First-principles data

- Pd3GaSn2 [Cmcm]: r²SCAN Pd 4d partial density of states at the Fermi level per eV per Pd atom 0.19, Ga 4s partial density of states at the Fermi level per eV per Ga atom 0.065, Ga 4p partial density of states at the Fermi level per eV per Ga atom 0.26, Sn 5s partial density of states at the Fermi level per eV per Sn atom 0.059, Sn 5p partial density of states at the Fermi level per eV per Sn atom 0.46